DFT results

1. monoclinic Sr₂Ni₅Sn₄ in C2/m, No. 12: r2SCAN meta-GGA number of 3d electrons per nickel atom in filled states 9.0, EF-referenced center of mass of the occupied Ni 3d partial DOS -1.74 eV, number of 5s electrons per tin atom in filled states 1.6, EF-referenced center of mass of the occupied Sn 5s partial DOS -7.65 eV, number of 5p electrons per tin atom in filled states 3.2, EF-referenced center of mass of the occupied Sn 5p partial DOS -2.79 eV
2. cubic Rb₂CuFeCl₆ in Fm-3m, No. 225: r²SCAN+U number of 4p electrons per rubidium atom in filled states 6.0, occupied Rb 4p band centre relative to the VBM -10.12 eV, number of 3d electrons per copper atom in filled states 9.7, occupied Cu 3d band centre relative to the VBM -1.15 eV, number of 3d electrons per iron atom in filled states 5.9, occupied Fe 3d band centre relative to the VBM -6.53 eV
3. hexagonal Zr₆MnGe₂ in P-62m, No. 189: r2SCAN meta-GGA number of 4d electrons per zirconium atom in filled states 3.1, EF-referenced center of mass of the occupied Zr 4d partial DOS -1.55 eV, number of 3d electrons per manganese atom in filled states 5.7, EF-referenced center of mass of the occupied Mn 3d partial DOS -2.39 eV, number of 4s electrons per germanium atom in filled states 1.4, EF-referenced center of mass of the occupied Ge 4s partial DOS -8.70 eV
4. monoclinic Ba₈SrMg₂ in C2/m, No. 12: r2SCAN meta-GGA number of 5p electrons per barium atom in filled states 6.0, EF-referenced center of mass of the occupied Ba 5p partial DOS -14.65 eV